Computed values

PBEsol+DMFT predicts that a (10-10)-oriented surface of CoNiGe in #189 (11.4 Å slab) has an electronic heat capacity coefficient γ of 24.969 mJ/(mol K²).
PBEsol+DMFT predicts that RuAu in P4/nmm (on the lattice of NiAu) has an electronic heat capacity coefficient γ of 5.774 mJ/(mol K²).
PBEsol+DMFT gives V2PdAuS4 in #149 an electronic heat capacity coefficient γ of 14.776 mJ/(mol K²).
PBEsol+DMFT predicts that Ba2CoAu in #160 has an electronic heat capacity coefficient γ of 25.192 mJ/(mol K²).
PBEsol+DMFT predicts that body-centered cubic V has an electronic heat capacity coefficient γ of 5.552 mJ/(mol K²). When V (Im-3m) is measured, the Sommerfeld coefficient is 9.2 mJ/(mol K²) (bcc, specific heat).
PBEsol+DMFT predicts that NbNiPt in #15 (ε_biax = +1.5% in the (001) plane) has an electronic heat capacity coefficient γ of 6.300 mJ/(mol K²).
PBEsol+DMFT predicts that Zr6MnSn2 in #189 has an electronic heat capacity coefficient γ of 29.142 mJ/(mol K²).
PBEsol+DMFT predicts that Re13Fe3 in Amm2 has an electronic heat capacity coefficient γ of 48.53 mJ/(mol K²).
PBEsol+DMFT predicts that a (001)-oriented surface of LaRhSi in #198 (6.3 Å slab) has an electronic heat capacity coefficient γ of 4.959 mJ/(mol K²).
PBEsol+DMFT gives GdNiAs in P63/mmc an electronic heat capacity coefficient γ of 2.625 mJ/(mol K²).
PBEsol+DMFT gives Ni3AuC in #221 an electronic heat capacity coefficient γ of 36.315 mJ/(mol K²).
PBEsol+DMFT gives infinite-layer SrCuO2 in #123 (ε_biax = -2.4% in the (100) plane) an electronic heat capacity coefficient γ of 2.844 mJ/(mol K²).
PBEsol+DMFT predicts that Ti2In3Al3 in Pmmm has an electronic heat capacity coefficient γ of 16.520 mJ/(mol K²).
PBEsol+DMFT gives a (110)-oriented surface of Co4Pt3Pd2Ni in #123 (3.8 Å slab) an electronic heat capacity coefficient γ of 341.0 mJ/(mol K²).
PBEsol+DMFT gives Ti2Mo2C3 in C2/m an electronic heat capacity coefficient γ of 6.524 mJ/(mol K²).
PBEsol+DMFT predicts that LaRuIrP2 in I-4m2 has an electronic heat capacity coefficient γ of 4.170 mJ/(mol K²).
PBEsol+DMFT gives NbPt2 in Immm an electronic heat capacity coefficient γ of 3.885 mJ/(mol K²).
PBEsol+DMFT gives MoN in P63/mmc (at 4.5 GPa) an electronic heat capacity coefficient γ of 1.884 mJ/(mol K²).
PBEsol+DMFT predicts that a (10-10)-oriented surface of Nb2FeGa3 in #194 (4.4 Å slab) has an electronic heat capacity coefficient γ of 25.602 mJ/(mol K²).
PBEsol+DMFT gives the (001) surface of YCo2In in Pmma (21.2 Å film) an electronic heat capacity coefficient γ of 34.684 mJ/(mol K²).
PBEsol+DMFT predicts that Sr2CuF8 in #12 has an electronic heat capacity coefficient γ of 56.22 mJ/(mol K²).
PBEsol+DMFT gives Ir2CoPt in #99 an electronic heat capacity coefficient γ of 19.876 mJ/(mol K²).
PBEsol+DMFT gives a (010)-oriented surface of TiTaW2 in #44 (4.5 Å slab) an electronic heat capacity coefficient γ of 13.892 mJ/(mol K²).
PBEsol+DMFT gives LaCoNiP2 in #119 (ε_biax = +2% in the (001) plane) an electronic heat capacity coefficient γ of 21.395 mJ/(mol K²).
PBEsol+DMFT predicts that TiPt2Al in #123 (ε_biax = -1% in the (001) plane) has an electronic heat capacity coefficient γ of 7.048 mJ/(mol K²).
PBEsol+DMFT gives VNi in #129 an electronic heat capacity coefficient γ of 4.794 mJ/(mol K²).
PBEsol+DMFT predicts that PrCoSi in #129 has an electronic heat capacity coefficient γ of 8.511 mJ/(mol K²).
PBEsol+DMFT predicts that CoFe7 in #225 has an electronic heat capacity coefficient γ of 160.56 mJ/(mol K²).
PBEsol+DMFT gives a (100)-oriented surface of LaTiPt2Zn in #119 (8.1 Å slab) an electronic heat capacity coefficient γ of 16.725 mJ/(mol K²).
PBEsol+DMFT gives WMn2Pt in P4/mmm an electronic heat capacity coefficient γ of 26.396 mJ/(mol K²).
PBEsol+DMFT gives FeIr2Rh in I-4m2 an electronic heat capacity coefficient γ of 38.456 mJ/(mol K²).
PBEsol+DMFT predicts that a film, in (001) orientation, of Ti2Co7 (~12 Å thick, outermost Co replaced by Ir) has an electronic heat capacity coefficient γ of 53.442 mJ/(mol K²).